Simulation summary

When PdPb (Pnma) (spin-orbit: if heavy) is calculated with Eliashberg theory (on r²SCAN's linear response, with PBEsol's spin-orbit correction), the clean-limit coherence length (r2SCAN, with any SOC correction) is 1619 nm and the λep⟨(ħω)²⟩ is 38 meV².